Computed values

At the r2SCAN+rVV10 level, AlTa4S8 [#216] shows a volume of the conventional unit cell (Z = 4) of 980.7 Å³.

According to r²SCAN, Ca3Cd2P4 [#12] has a unit cell volume of 401.9 Å³ and a number of atoms in the cell of 18.

At the r²SCAN level, SrIr3Si2 [#191] shows a cell volume V of 100.8 Å³ and a number of atoms in the cell of 6.

At the r²SCAN level, ThNiAl [#189] shows a cell volume V (Z = 3) of 174.0 Å³.

At the optB86b-vdW level, ZrPd2In [#194] shows a unit-cell volume (Z = 2) of 148.1 Å³.

At the PBE+D4 level, Al2PSb [P3m1] shows a unit cell volume of 97.72 Å³ and a number of atoms in the cell of 4.

At the MACE-MPA-0+D3(BJ) (machine-learned potential) level, orthorhombic SiSe2 [#72] shows a unit cell volume of 342.6 Å³ and a number of formula units Z of 4.

According to GGA-PBEsol, SrCaCu4O6 [#25] has a cell volume V (12 atoms) of 151.5 Å³.